Computed values

Ti₃Ni₃Zn₂Ga (space group Amm2) by r²SCAN -> density 7.13 g/cm³, energy above competing phases 24 meV/atom, cohesive energy 4.18 eV/atom, states at Fermi level 0.42 per eV per atom
wurtzite GaN (space group P63mc) by r²SCAN -> density 6.11 g/cm³, energy above competing phases -646 meV/atom, cohesive energy 4.47 eV/atom; vs measured: density 6.1 g/cm³ (298 K), cohesive energy 204.8 kcal/mol
non-crystalline Si₀.₄₃Y₀.₃Al₀.₂₇O₀.₈₆N₀.₅₇ by a learned potential -> density 3.694 g/cm³, number density 79.761 atoms/nm³, mean coordination of the cations 4.821
TbCu3S3 (space group R-3) by r²SCAN -> density 6.04 g/cm³, energy above competing phases 0 meV/atom; vs measured: TbCu3S3 (trigonal, P-3): density 5.94 g/cm³ (X-ray)
ScCrO₄ (space group Cmm2) by r²SCAN+U -> density 4.07 g/cm³, energy above competing phases 134 meV/atom
Tl₂U₃SbO₁₂ (space group C2/m) by r²SCAN+U -> density 7.07 g/cm³
Ti₄Mn₄Al (space group P3m1) by r²SCAN -> density 5.73 g/cm³, cohesive energy 4.10 eV/atom, states at Fermi level 0.60 per eV per atom
ScMn₂Co₄Ga (space group P4/mmm) by revTPSS -> density 7.99 g/cm³, states at Fermi level 0.45 per eV per atom